orthorhombic Zr2CaTeO8 [Cmmm, #65], temperature: 300 K by r²SCAN -> a-axis κ_ph within one 100 nm crystallite 7.9 W/(m·K), lattice contribution to the thermal conductivity along b within one grain of size 100 nm 6.1 W/(m·K), κ_L along c in a single 100 nm grain 6.5 W/(m·K)
monoclinic Gd6Cs2N2Te7 [C2/m, #12], temperature: 300 K by r2SCAN+rVV10 -> a-axis κ_ph within one 100 nm crystallite 0.41 W/(m·K), lattice contribution to the thermal conductivity along b within one grain of size 100 nm 1.6 W/(m·K), κ_L along c in a single 100 nm grain 0.48 W/(m·K)
SbO(AsO4) [C2/c], at 600 K by r²SCAN -> a-axis κ_ph within one 100 nm crystallite 2.9 W/(m·K), lattice contribution to the thermal conductivity along b within one grain of size 100 nm 2.6 W/(m·K), κ_L along c in a single 100 nm grain 4.0 W/(m·K)
hexagonal AlBa3N3 [P6_3/m, #176], temperature: 300 K by r²SCAN -> a-axis κ_ph within one 100 nm crystallite 1.3 W/(m·K), lattice contribution to the thermal conductivity along b within one grain of size 100 nm 1.3 W/(m·K), κ_L along c in a single 100 nm grain 2.8 W/(m·K)
rhombohedral Sr3VB3O9 [R-3, #148], temperature: 300 K by r2SCAN+U -> a-axis κ_ph within one 100 nm crystallite 1.6 W/(m·K), lattice contribution to the thermal conductivity along b within one grain of size 100 nm 1.6 W/(m·K), κ_L along c in a single 100 nm grain 2.4 W/(m·K)
orthorhombic Al2BiSbO8 [Cmmm, #65], temperature: 600 K by r²SCAN -> a-axis κ_ph within one 100 nm crystallite 7.8 W/(m·K), lattice contribution to the thermal conductivity along b within one grain of size 100 nm 5.7 W/(m·K), κ_L along c in a single 100 nm grain 8.6 W/(m·K)
TlCuPO4 [C2/c], at 300 K by r²SCAN -> a-axis κ_ph within one 100 nm crystallite 0.93 W/(m·K), lattice contribution to the thermal conductivity along b within one grain of size 100 nm 1.4 W/(m·K), κ_L along c in a single 100 nm grain 0.60 W/(m·K)
hexagonal Rh2Rb3Br9 [P6_3/mmc, #194], temperature: 300 K by r2SCAN+rVV10 -> a-axis κ_ph within one 100 nm crystallite 0.32 W/(m·K), lattice contribution to the thermal conductivity along b within one grain of size 100 nm 0.32 W/(m·K), κ_L along c in a single 100 nm grain 0.35 W/(m·K)
monoclinic SnPt2Se6 [C2/m, #12], temperature: 300 K by r2SCAN+rVV10 -> a-axis κ_ph within one 100 nm crystallite 1.1 W/(m·K), lattice contribution to the thermal conductivity along b within one grain of size 100 nm 16 W/(m·K), κ_L along c in a single 100 nm grain 8.3 W/(m·K)
rhombohedral LaCaPS [R3m, #160], temperature: 600 K by r2SCAN+rVV10 -> a-axis κ_ph within one 100 nm crystallite 3.0 W/(m·K), lattice contribution to the thermal conductivity along b within one grain of size 100 nm 3.0 W/(m·K), κ_L along c in a single 100 nm grain 1.5 W/(m·K)
monoclinic Ga2Ag2Se3S [C2, #5], temperature: 300 K by r²SCAN -> a-axis κ_ph within one 100 nm crystallite 0.54 W/(m·K), lattice contribution to the thermal conductivity along b within one grain of size 100 nm 0.54 W/(m·K), κ_L along c in a single 100 nm grain 0.49 W/(m·K)
orthorhombic AlBS3 [Cmc2_1, #36], temperature: 600 K by r2SCAN+rVV10 -> a-axis κ_ph within one 100 nm crystallite 9.9 W/(m·K), lattice contribution to the thermal conductivity along b within one grain of size 100 nm 0.60 W/(m·K), κ_L along c in a single 100 nm grain 7.4 W/(m·K)
tetragonal AlCd2AgO4 [I-42m, #121], temperature: 300 K by r²SCAN -> a-axis κ_ph within one 100 nm crystallite 1.1 W/(m·K), lattice contribution to the thermal conductivity along b within one grain of size 100 nm 1.1 W/(m·K), κ_L along c in a single 100 nm grain 0.94 W/(m·K)
monoclinic Zn4Cu2Sr9O14 [C2/m, #12], temperature: 300 K by r²SCAN -> a-axis κ_ph within one 100 nm crystallite 2.0 W/(m·K), lattice contribution to the thermal conductivity along b within one grain of size 100 nm 3.4 W/(m·K), κ_L along c in a single 100 nm grain 1.9 W/(m·K)
Li2Sn(OH)6·2H2O [P21/c], at 300 K by r2SCAN+rVV10 -> a-axis κ_ph within one 100 nm crystallite 5.2 W/(m·K), lattice contribution to the thermal conductivity along b within one grain of size 100 nm 2.6 W/(m·K), κ_L along c in a single 100 nm grain 4.7 W/(m·K)
tetragonal BeCa2Si2O7 [P-42_1m, #113], temperature: 600 K by r²SCAN -> a-axis κ_ph within one 100 nm crystallite 2.4 W/(m·K), lattice contribution to the thermal conductivity along b within one grain of size 100 nm 2.4 W/(m·K), κ_L along c in a single 100 nm grain 1.5 W/(m·K)
orthorhombic VLa3PbO8 [Cmcm, #63], temperature: 600 K by r²SCAN -> a-axis κ_ph within one 100 nm crystallite 1.6 W/(m·K), lattice contribution to the thermal conductivity along b within one grain of size 100 nm 0.79 W/(m·K), κ_L along c in a single 100 nm grain 1.5 W/(m·K)
monoclinic AuS [C2/m, #12], temperature: 600 K by r2SCAN+rVV10 -> a-axis κ_ph within one 100 nm crystallite 0.70 W/(m·K), lattice contribution to the thermal conductivity along b within one grain of size 100 nm 8.1 W/(m·K), κ_L along c in a single 100 nm grain 0.76 W/(m·K)
SrSe2 [I4/mcm], at 600 K by r2SCAN+rVV10 -> a-axis κ_ph within one 100 nm crystallite 1.5 W/(m·K), lattice contribution to the thermal conductivity along b within one grain of size 100 nm 1.5 W/(m·K), κ_L along c in a single 100 nm grain 1.2 W/(m·K)
tetragonal Mg4GeSi [P4/mmm, #123], temperature: 600 K by r²SCAN -> a-axis κ_ph within one 100 nm crystallite 3.2 W/(m·K), lattice contribution to the thermal conductivity along b within one grain of size 100 nm 3.2 W/(m·K), κ_L along c in a single 100 nm grain 2.9 W/(m·K)
orthorhombic CuAgBa4O6 [Cmcm, #63], temperature: 600 K by r²SCAN -> a-axis κ_ph within one 100 nm crystallite 1.6 W/(m·K), lattice contribution to the thermal conductivity along b within one grain of size 100 nm 1.4 W/(m·K), κ_L along c in a single 100 nm grain 1.4 W/(m·K)
orthorhombic V4Y3LaO16 [C222, #21], temperature: 300 K by r²SCAN -> a-axis κ_ph within one 100 nm crystallite 5.5 W/(m·K), lattice contribution to the thermal conductivity along b within one grain of size 100 nm 3.7 W/(m·K), κ_L along c in a single 100 nm grain 3.7 W/(m·K)
monoclinic BaSeF [C2/m, #12], temperature: 300 K by r2SCAN+rVV10 -> a-axis κ_ph within one 100 nm crystallite 2.1 W/(m·K), lattice contribution to the thermal conductivity along b within one grain of size 100 nm 2.5 W/(m·K), κ_L along c in a single 100 nm grain 1.6 W/(m·K)
rhombohedral DyKS2 [R-3m, #166], temperature: 600 K by r2SCAN+rVV10 -> a-axis κ_ph within one 100 nm crystallite 2.4 W/(m·K), lattice contribution to the thermal conductivity along b within one grain of size 100 nm 2.4 W/(m·K), κ_L along c in a single 100 nm grain 0.99 W/(m·K)
orthorhombic AlBa4SbO8 [Cmmm, #65], temperature: 600 K by r²SCAN -> a-axis κ_ph within one 100 nm crystallite 2.2 W/(m·K), lattice contribution to the thermal conductivity along b within one grain of size 100 nm 1.6 W/(m·K), κ_L along c in a single 100 nm grain 2.2 W/(m·K)
DyMoO4F [P21/c], at 300 K by r²SCAN -> a-axis κ_ph within one 100 nm crystallite 1.9 W/(m·K), lattice contribution to the thermal conductivity along b within one grain of size 100 nm 1.6 W/(m·K), κ_L along c in a single 100 nm grain 2.3 W/(m·K)
orthorhombic AlLaO3 [Cmcm, #63], temperature: 300 K by r²SCAN -> a-axis κ_ph within one 100 nm crystallite 2.2 W/(m·K), lattice contribution to the thermal conductivity along b within one grain of size 100 nm 2.5 W/(m·K), κ_L along c in a single 100 nm grain 3.2 W/(m·K)
orthorhombic MgBa3Ge2 [Ibam, #72], temperature: 600 K by r²SCAN -> a-axis κ_ph within one 100 nm crystallite 0.51 W/(m·K), lattice contribution to the thermal conductivity along b within one grain of size 100 nm 0.48 W/(m·K), κ_L along c in a single 100 nm grain 0.53 W/(m·K)
MgTa2S4 [Imm2], at 300 K by r²SCAN -> a-axis κ_ph within one 100 nm crystallite 12 W/(m·K), lattice contribution to the thermal conductivity along b within one grain of size 100 nm 2.9 W/(m·K), κ_L along c in a single 100 nm grain 10 W/(m·K)
tetragonal Bi2GdO4Cl [P4/mmm, #123], temperature: 300 K by r²SCAN -> a-axis κ_ph within one 100 nm crystallite 6.6 W/(m·K), lattice contribution to the thermal conductivity along b within one grain of size 100 nm 6.6 W/(m·K), κ_L along c in a single 100 nm grain 0.79 W/(m·K)
tetragonal MnCeAsO [P4/nmm, #129], temperature: 600 K by r²SCAN -> a-axis κ_ph within one 100 nm crystallite 3.9 W/(m·K), lattice contribution to the thermal conductivity along b within one grain of size 100 nm 3.9 W/(m·K), κ_L along c in a single 100 nm grain 0.97 W/(m·K)
eskolaite (Cr2O3), temperature: 600 K by r2SCAN+U -> a-axis κ_ph within one 100 nm crystallite 13 W/(m·K), lattice contribution to the thermal conductivity along b within one grain of size 100 nm 13 W/(m·K), κ_L along c in a single 100 nm grain 16 W/(m·K)